Simulation summary

Within HSE06, the (1 0 0) face of Y₂Au₂Pb [P4₂/mnm] (d_slab = 15.9 Å) is found to have a density of states within about 0.4 eV of the Fermi energy of 0.441 states/eV per atom.
Ti₂FeAu [P4/mmm] was studied in r2SCAN, where its wavelength of the reflectance dip equals 480 nm and its reflectivity at the dip equals 47 %.
La5SbTe4 [I4/mmm] was studied in r²SCAN+rVV10, where its density of states at the Fermi level with spin-orbit coupling equals 0.62 per eV per atom.
yttrium dititanate [P2₁] was studied in r2SCAN, where its average Bader charge of Y equals 2.27 e, its average Bader charge of Ti equals 2.31 e and its average Bader charge of O equals -1.31 e.
α-PbO2-type stannic oxide [Pbcn] was studied in BLYP, where its lowest zone-centre optic mode frequency (negative when imaginary) equals 134.5 1/cm.
TiFe2Pt [P4/mmm] was studied in r2SCAN, where its Bader volume averaged over Ti sites equals 9.3 Å³, its Bader volume averaged over Fe sites equals 12.3 Å³ and its Bader volume averaged over Pt sites equals 20.3 Å³.
Within r2SCAN, Y₄O₄S₃ [Amm2] is found to have an electron effective mass of 0.41 mₑ.
Mg₂ZnO₃ [I4/mmm] (uniaxial strain ε = +2.4% along [110]) was studied in rigid-ion Morse (force field), where its average volume per atom equals 9.5 Å3/atom.
Within r2SCAN, Sc₄PdIn₃ [P4/mmm] is found to have an indium 5p occupation number per atom of 2.5 and a mean energy of the filled indium 5p states measured from the Fermi level of -2.54 eV.
Within r2SCAN, Hf₆Zr₂N [Fm3̄m] is found to have a CIELAB lightness of 81, an a* (CIELAB colour) of -3, a colour coordinate b* of 9 and a C* of 9.
Within HISS, Pt₄Zn [I4/m] is found to have a lowest zone-centre optic mode frequency (negative when imaginary) of 99.43 1/cm.
Within optB88-vdW, CaAg3Ga2 [Cmmm] (+1% biaxial strain in the (001) plane) is found to have a density of states within about 0.2 eV of the Fermi energy of 0.362 states/eV per atom.
Within MACE-MPA-0 (machine-learned potential), MgZr₃Pt₂PdAl₂ [Amm2] is found to have a ΔHf of -0.88 eV/atom.
Within r2SCAN, EuGe(PO₄)₂ [C2/m] is found to have a ΔHf of -2.51 eV/atom.
Gd₃MnB₇ [Cmcm] was studied in r2SCAN, where its resistivity–mean free path product along the worst axis equals 40.0 ×10⁻¹⁶ Ω m² and its spin polarization of the current equals 13 %.
Within HSE06, Cs3RbTe2 [P-4m2] (+0.75% biaxial strain in the (001) plane) (remark: without LO-TO splitting) is found to have a highest-frequency Γ mode without LO–TO splitting of 75 1/cm.